DFT results

crystal	space group	system	method	remark	theoretical band gap [eV]
C1 I1 N1	Pmmn	-	HSE06+D3	-	5.45
C3 O1 Ti4(11-20) slab	R-3m	4.6-Å-thick slab	DFT-PBEsol	-	0.00
B1 Ga1 In1 P3	P3m1	(0001) in-plane biaxial strain of +1%	WC	-	0.17
CaCd2ZnSe4	R3m	-	HISS	-	2.17
Ba3 Mn2 O5	Immm	fixed Ba3Cu2O5 cell	DFT (r2SCAN)	-	0.00
LiGa4GeSb3	P-42m	-	r2SCAN+D4	-	0.43
As1 K2 O4 Rb1	I-42m	-	hybrid DFT (HSE06)	-	5.16
Be2AsP7	P1	-	GW (G0W0 from PBE)	doubtful: the step to a band edge, which was taken from another method's bands, may not hold here	0.38